formula  symmetry  method  hull distance [meV/atom]  atomisation energy per atom [eV atom⁻¹]  density of states at the Fermi level [per eV per atom]  unrenormalised electronic heat capacity coefficient [mJ/(mol K²)]  mass per unit volume [g/cc]  ΔE_f with SOC [eV atom⁻¹]
intermetallic Mg2NiSn2  No. 141  r²SCAN  81  3.08  0.40  4.75  5.46  -0.161
SrPtAl3  Pnma  r²SCAN  76  4.37  0.33  3.85  5.90  -0.714